an amorphous solid of 49.3% PbO, 50.7% SiO2 by moles / r²SCAN+rVV10 (remark: a learned potential made the glass) / mass density ρm: 5.79 g/cm³
Mg3ZrO5 (space group Pc) / r²SCAN+rVV10 / crystallographic density Dx: 4.32 g/cm³ / decomposition energy (negative if stable): 42 meV/atom / energy of cohesion: 6.09 eV atom⁻¹
W3Te4S2 (space group P3m1) / r²SCAN+rVV10 / crystallographic density Dx: 8.82 g/cm³
orthorhombic Ti13Fe3 (space group #38) / DFT-PBEsol / crystallographic density Dx: 5.487 g/cm³
orthorhombic Ca2CoRh4B4 (space group #69) / DFT-r2SCAN / crystallographic density Dx: 6.93 g/cm³ / decomposition energy (negative if stable): 36 meV/atom / energy of cohesion: 5.64 eV atom⁻¹ / electronic density of states at the Fermi level N(EF): 0.35 per eV per atom
amorphous Ge44Se36S20 / r²SCAN+rVV10 (remark: a learned potential made the glass) / dens.: 4.150 g/cm³ / Young's modulus (Y): 25.344 GPa / CN_avg: 2.867 / average bond length: 2.403 angstrom / energy of formation from the elements: -0.172 eV atom⁻¹
cubic MgNi3B (space group #221) / DFT-r2SCAN / crystallographic density Dx: 6.26 g/cm³ / decomposition energy (negative if stable): 74 meV/atom / energy of cohesion: 4.60 eV atom⁻¹ / electronic density of states at the Fermi level N(EF): 0.63 per eV per atom
monoclinic ZnSn3Nb2O9 (space group #8) / DFT-r2SCAN / crystallographic density Dx: 5.78 g/cm³ / decomposition energy (negative if stable): 88 meV/atom / energy of cohesion: 5.34 eV atom⁻¹
monoclinic ordered Mg0.25Zn0.75Se (space group #6) / DFT-r2SCAN / crystallographic density Dx: 4.712 g/cm³ / average nearest-neighbor distance: 2.465 angstrom / lattice constant a: 6.642 angstrom / b: 4.048 angstrom / length of lattice vector c: 7.030 angstrom / angle between the a and c axes of the conventional cell: 90.03 °
Zn2HfTiN4 (space group Cc) / DFT-r2SCAN / crystallographic density Dx: 7.51 g/cm³ / energy of cohesion: 5.22 eV atom⁻¹
hexagonal CsLuO2 (space group #194) / DFT-r2SCAN / crystallographic density Dx: 7.96 g/cm³ / decomposition energy (negative if stable): -4 meV/atom / energy of cohesion: 5.51 eV atom⁻¹ [measured: CsLuO2 (phase not stated): density = 7.8 g/cm³]
Mn3Te4 (space group Fd-3m) / DFT-r2SCAN / crystallographic density Dx: 5.64 g/cm³ / decomposition energy (negative if stable): 48 meV/atom / energy of cohesion: 3.15 eV atom⁻¹ / electronic density of states at the Fermi level N(EF): 0.42 per eV per atom